First-principles data

According to HISS, tetragonal RuPt₃Cu₂Al₆ [I4mm] (remark: doubtful: the cell and its end members may not have kept one structure) has an excess enthalpy over a mechanical mixture of P4/mmm Ru₂CuAl₃ and P4/mmm Pt₂CuAl₃ of -14.30 meV/atom.